Crystal & Symmetry & Theory & Result \\
\hline
barium carbodiimide (BaCN2) & C2/m, no. 12 & LDA & cell volume V 155.1 Å³; number of formula units Z 2 \\
Mn2PtNi5 & P4/mmm, no. 123 & PET-OMat-S (machine-learned potential) & unit cell volume 95.46 Å³; number of atoms in the cell 8 \\
Rb2TiBr4F2 & I4/mmm, no. 139 & r2SCAN+rVV10 & unit cell volume (Z = 2) 508.1 Å³ \\
WAl2 & I4/mmm & PBEsol & cell volume V 90.45 Å³; number of atoms in the cell 6; volume per atom 15.08 Å³ \\
TaMoN2 & P-3m1, no. 164 & PBEsol & volume of the conventional unit cell (4 atoms) 40.76 Å³; volume per atom 10.19 Å³ \\
SrZrO2 & R3m, no. 160 & PBEsol & unit cell volume (hexagonal axes, Z = 3) 225.0 Å³ \\
CrAlHfN3 & I4mm, no. 107 & MACE-MPA-0 (machine-learned potential) & cell volume 119.0 Å³; number of formula units Z 2 \\
PbCd2Se2Te & P3m1, no. 156 & LDA & unit cell volume (6 atoms) 148.5 Å³ \\
Heusler Ni2MgIn & - & PBE & unit cell volume (16 atoms) 241.2 Å³ \\
zirconium(IV) selenide (ZrSe2) & P63/mmc, no. 194 & optB86b-vdW & cell volume V (6 atoms) 165.5 Å³ \\
hcp strontium & P63/mmc, no. 194 & r2SCAN & volume of the conventional unit cell 114.1 Å³; number of atoms in the cell 2 \\
Ba2BiPbS6 & P4/mmm, no. 123 & BLYP & unit cell volume (10 atoms) 320.1 Å³ \\